rock-salt CdO (at 2 GPa) was studied in PBE (remark: doubtful), where its DOS within ~0.2 eV of E_F equals 0.043 states/eV per atom.